Computed values

monoclinic Cu₃TeI [#4] by r2SCAN+rVV10 → unit cell volume 235.6 Å³, number of formula units Z 2
orthorhombic In₃GaTe₂Se₂ [#22] by PBE → unit cell volume 963.8 Å³, number of atoms in the cell 32
hexagonal La₅Pb₃ [#193] by PBE+D3(BJ) → unit cell volume 551.8 Å³, number of atoms in the cell 16
trigonal PtCo₂Ni [#156] by MACE-MPA-0 (machine-learned potential) → unit cell volume (4 atoms) 50.02 Å³
trigonal CsGeSbI₆ [#162] by r²SCAN → unit cell volume (Z = 2) 850.1 Å³
monoclinic HgCdSeTe [#6] by PET-OMat-S (machine-learned potential) → unit cell volume (8 atoms) 267.6 Å³
orthorhombic Cs₂CuNbSe₄ [#70] by PBE → unit cell volume 2272 Å³, number of formula units Z 8
rhombohedral ScAgS₂ [#160] by PBEsol → unit cell volume (hexagonal axes, 12 atoms) 240.4 Å³, volume per atom 20.04 Å³
Ba2AlTaO6 [P4/mmm] by PBEsol → unit cell volume 127.1 Å³, number of atoms in the cell 10
CaNi2As2 [I4/mmm] by r²SCAN → unit cell volume 163.4 Å³, number of formula units Z 2
Rb2Sn2O3 [R-3m] by PBE → unit cell volume (hexagonal axes, Z = 3) 517.2 Å³
chalcopyrite CuAlSe2 [I-42d] by HSE06 → unit cell volume 350.9 Å³, number of formula units Z 4
monoclinic molybdenum pentafluoride [#12] by optB86b-vdW → unit cell volume 685.9 Å³, number of formula units Z 8
La3LuNi4Sn2 [Amm2] by PBEsol → unit cell volume (Z = 2) 413.4 Å³
tetragonal HfPd₂Ag [#123] by PBEsol → unit cell volume (Z = 1) 65.94 Å³
monoclinic NbPd₂Au [#6] by r²SCAN → unit cell volume (Z = 2) 127.5 Å³, volume per atom 15.94 Å³